Simulation summary

According to vdW-DF3-opt2, Cr3Si-type Mo3Si has an elastic stiffness coefficient c33 of 483 GPa, an elastic stiffness coefficient c44 of 112 GPa and an elastic stiffness coefficient c66 of 112 GPa. As measured, it has a C44 of 130 GPa (single crystal, nanoindentation).

According to DFT-PBEsol, Fr2K2OI2 [I4/mmm] has an elastic stiffness coefficient c33 of 18.29 GPa, an elastic stiffness coefficient c44 of 0.78 GPa and a Poisson's ratio (Voigt–Reuss–Hill average) of 0.340.

At the RPBE level, zinc-blende ZnSe [F-43m] shows an elastic stiffness coefficient c33 of 72.7 GPa, an elastic stiffness coefficient c44 of 35.0 GPa and an elastic stiffness coefficient c66 of 35.0 GPa. Experimentally, it has a C44 of 39.84 GPa (cubic, single crystal, 300 K, ultrasonic).

At the DFT-PBEsol level, NaZnCl3 [R-3] shows an elastic stiffness coefficient c33 of 45.20 GPa, an elastic stiffness coefficient c44 of 11.38 GPa, a Poisson's ratio (Voigt–Reuss–Hill average) of 0.339, a polycrystalline longitudinal sound velocity of 4.053 km/s, a transverse elastic wave velocity in the polycrystal of 1.999 km/s and a θD from the mean sound velocity of 239.1 K.

According to DFT-PBEsol, BaCaBiAsO6 [R3] has an elastic stiffness coefficient c33 of 199.9 GPa, an elastic stiffness coefficient c44 of 48.51 GPa, a Poisson's ratio (Voigt–Reuss–Hill average) of 0.309, a polycrystalline longitudinal sound velocity of 5.462 km/s, a transverse elastic wave velocity in the polycrystal of 2.874 km/s and a θD from the mean sound velocity of 399.6 K.

According to DFT (r2SCAN), β-HfB2O5 has an elastic stiffness coefficient c33 of 462 GPa, an elastic stiffness coefficient c44 of 159 GPa and an elastic stiffness coefficient c66 of 134 GPa.

At the GAM level, Ba2YSbO6 [R-3] shows an elastic stiffness coefficient c33 of 222.9 GPa, an elastic stiffness coefficient c44 of 79.23 GPa, a Poisson's ratio (Voigt–Reuss–Hill average) of 0.245, a polycrystalline longitudinal sound velocity of 6.030 km/s, a transverse elastic wave velocity in the polycrystal of 3.504 km/s and a θD from the mean sound velocity of 464.9 K.

At the DFT-PBEsol level, Rb2LiAuH6 [I4/mmm] shows an elastic stiffness coefficient c33 of 25.11 GPa, an elastic stiffness coefficient c44 of 13.48 GPa, a Poisson's ratio (Voigt–Reuss–Hill average) of 0.201, a polycrystalline longitudinal sound velocity of 2.766 km/s, a transverse elastic wave velocity in the polycrystal of 1.692 km/s and a θD from the mean sound velocity of 224.2 K.

At the r²SCAN0 level, forsterite (Mg2SiO4) [Pnma] shows an elastic stiffness coefficient c33 of 352 GPa, an elastic stiffness coefficient c44 of 88.6 GPa and an elastic stiffness coefficient c66 of 73.3 GPa.

According to DFT-PBEsol, TiNb2Si2C5 [P3m1] has an elastic stiffness coefficient c33 of 379.1 GPa, an elastic stiffness coefficient c44 of 36.94 GPa, a Poisson's ratio (Voigt–Reuss–Hill average) of 0.337, a polycrystalline longitudinal sound velocity of 7.915 km/s, a transverse elastic wave velocity in the polycrystal of 3.925 km/s and a θD from the mean sound velocity of 569.2 K.

According to rVV10, bcc V has an elastic stiffness coefficient c33 of 265 GPa, an elastic stiffness coefficient c44 of 28.4 GPa and an elastic stiffness coefficient c66 of 28.4 GPa. Measurements on it find a C44 of 43.53 GPa (cubic, single crystal, 200 K).

At the SCAN level, zinc-blende CuCl [F-43m] shows an elastic stiffness coefficient c33 of 63.1 GPa, an elastic stiffness coefficient c44 of 14.4 GPa and an elastic stiffness coefficient c66 of 14.4 GPa. When CuCl (F-43m) is measured, the C44 is 15.35 GPa (sphalerite).

At the revPBE level, half-Heusler HfCoSb shows an elastic stiffness coefficient c33 of 261 GPa, an elastic stiffness coefficient c44 of 70.9 GPa and an elastic stiffness coefficient c66 of 70.9 GPa.

At the optB88-vdW level, rock-salt HfN [Fm-3m] shows an elastic stiffness coefficient c33 of 602 GPa, an elastic stiffness coefficient c44 of 113 GPa and an elastic stiffness coefficient c66 of 113 GPa. In experiments on it, the C44 is 150 GPa (rock salt).

At the DFT-PBEsol level, SnZrSe4 [I-4] shows an elastic stiffness coefficient c33 of 26.23 GPa, an elastic stiffness coefficient c44 of 9.28 GPa, a Poisson's ratio (Voigt–Reuss–Hill average) of 0.296, a polycrystalline longitudinal sound velocity of 2.116 km/s, a transverse elastic wave velocity in the polycrystal of 1.139 km/s and a θD from the mean sound velocity of 121.3 K.

According to hybrid DFT (HSE06), CaRh3InGe [P-6m2] has an elastic stiffness coefficient c33 of 262.6 GPa, an elastic stiffness coefficient c44 of 67.99 GPa, a Poisson's ratio (Voigt–Reuss–Hill average) of 0.321, a polycrystalline longitudinal sound velocity of 4.926 km/s, a transverse elastic wave velocity in the polycrystal of 2.531 km/s and a θD from the mean sound velocity of 319.1 K.

According to DFT-PBEsol, Y3Zn2Ga [P4/mmm] has an elastic stiffness coefficient c33 of 99.98 GPa, an elastic stiffness coefficient c44 of 55.69 GPa, a Poisson's ratio (Voigt–Reuss–Hill average) of 0.271, a polycrystalline longitudinal sound velocity of 4.498 km/s, a transverse elastic wave velocity in the polycrystal of 2.523 km/s and a θD from the mean sound velocity of 298.8 K.

At the rev-vdW-DF2 level, PtSe2 [R-3m] shows an elastic stiffness coefficient c33 of 33.26 GPa, an elastic stiffness coefficient c44 of 6.44 GPa and a Poisson's ratio (Voigt–Reuss–Hill average) of 0.296.

According to BLYP, cubic perovskite KNiF3 has an elastic stiffness coefficient c33 of 128 GPa, an elastic stiffness coefficient c44 of 32.6 GPa and an elastic stiffness coefficient c66 of 32.6 GPa.

At the DFT-PBEsol level, Zr3RhZn3Ge2 [P-62m] shows an elastic stiffness coefficient c33 of 208.7 GPa, an elastic stiffness coefficient c44 of 105.8 GPa, a Poisson's ratio (Voigt–Reuss–Hill average) of 0.269, a polycrystalline longitudinal sound velocity of 5.484 km/s, a transverse elastic wave velocity in the polycrystal of 3.084 km/s and a θD from the mean sound velocity of 400.2 K.

According to DFT-PBEsol, InGeO3 [P-31m] has an elastic stiffness coefficient c33 of 138.8 GPa, an elastic stiffness coefficient c44 of 30.19 GPa, a Poisson's ratio (Voigt–Reuss–Hill average) of 0.322, a polycrystalline longitudinal sound velocity of 5.567 km/s, a transverse elastic wave velocity in the polycrystal of 2.850 km/s and a θD from the mean sound velocity of 388.6 K.

At the DFT-PBEsol level, SrAgGa3 [I4mm] shows an elastic stiffness coefficient c33 of 96.73 GPa, an elastic stiffness coefficient c44 of 29.10 GPa, a Poisson's ratio (Voigt–Reuss–Hill average) of 0.301, a polycrystalline longitudinal sound velocity of 3.889 km/s, a transverse elastic wave velocity in the polycrystal of 2.074 km/s and a θD from the mean sound velocity of 249.6 K.

According to hybrid DFT (HSE06), NbW3 [P4_2/mmc] has an elastic stiffness coefficient c33 of 526.9 GPa, an elastic stiffness coefficient c44 of 65.58 GPa, a Poisson's ratio (Voigt–Reuss–Hill average) of 0.340, a polycrystalline longitudinal sound velocity of 5.128 km/s, a transverse elastic wave velocity in the polycrystal of 2.526 km/s and a θD from the mean sound velocity of 332.0 K.

At the hybrid DFT (HSE06) level, KTlCl2 [R-3m] shows an elastic stiffness coefficient c33 of 25.86 GPa, an elastic stiffness coefficient c44 of 12.03 GPa, a Poisson's ratio (Voigt–Reuss–Hill average) of 0.301, a polycrystalline longitudinal sound velocity of 2.724 km/s, a transverse elastic wave velocity in the polycrystal of 1.454 km/s and a θD from the mean sound velocity of 150.3 K.